Calculated properties

Calculations on Fe₂Ni₉Ga (space group P4/mmm) with r²SCAN yield a 3d orbital population per Fe atom (occupied states) of 6.6, an occupied Fe 3d band center relative to the Fermi level of -3.75 eV, a 3d orbital population per Ni atom (occupied states) of 8.8, an occupied Ni 3d band center relative to the Fermi level of -2.34 eV, a 4s orbital population per Ga atom (occupied states) of 1.3 and an occupied Ga 4s band center relative to the Fermi level of -7.62 eV.